r2SCAN run on ZnBe₃Te₄ [P-43m] finished: largest thickness-shear coupling k² = 1.0 %, thin-film piezo coefficient e31f (max.) = 0.19 C m⁻², highest piezoelectric harvester figure of merit = 0.5 GPa
r2SCAN+rVV10 and r2SCAN run on MgCdTe₂ [I-42d] finished: largest thickness-shear coupling k² = 1.1 %, thin-film piezo coefficient e31f (max.) = 0.13 C m⁻², highest piezoelectric harvester figure of merit = 0.2 GPa
r2SCAN run on NaH₂PO₄·2H₂O [P2₁2₁2₁] finished: largest thickness-shear coupling k² = 0.3 %, thin-film piezo coefficient e31f (max.) = 0.07 C m⁻², highest piezoelectric harvester figure of merit = 0.1 GPa